Simulation summary

DFT (r2SCAN) run on CsO3P [P21/c] finished: unit cell volume (20 atoms) = 373.6 Å³